YMg$_{8}$Ni$_{4}$ (I4/mmm, #139); r2SCAN meta-GGA; K$_{0}$ 70 GPa
Cd$_{4}$Sn$_{3}$GeAs$_{8}$ (C2, #5); MS2 (remark: doubtful: it includes the strain energy of another functional's geometry); ΔH$_{f}$ -0.09 eV per atom
CdHg$_{7}$S$_{3}$Te$_{5}$ (P1, #1), neutral S vacancy (V$_\text{S}$) (site 2 of 3), 32-atom supercell; HSE12; calculated maximum bandgap in the neighbourhood of the Fermi energy 1.299 eV; calculated energy separation between the highest filled and lowest empty states 1.299 eV
NaTcBr5 (C2/c); HSE06 hybrid DFT; calculated E$_{gap}$ 1.74 eV
Nb$_{3}$MnRu$_{4}$ (Pmmm, #47); r2SCAN meta-GGA; elastic constant C$_{11}$ 324 GPa; elastic constant C$_{12}$ 192 GPa; elastic constant C$_{13}$ 194 GPa; elastic constant C$_{22}$ 326 GPa; elastic constant C$_{23}$ 159 GPa; elastic constant C$_{33}$ 350 GPa
Hf$_{3}$Se (Cmcm, #63), (130) surface; r2SCAN meta-GGA; electron work function 3.86 eV
RhSb3S8 (R-3m), at 300 K; r2SCAN+rVV10; median phonon MFP for thermal transport 46 nm; median heat-carrier speed 2.5 km s⁻¹; median lifetime of heat-carrying phonons 14 ps
ZrPd$_{6}$Pt$_{5}$ (Immm, #71); r2SCAN meta-GGA; ΔH$_{f}$ -0.35 eV per atom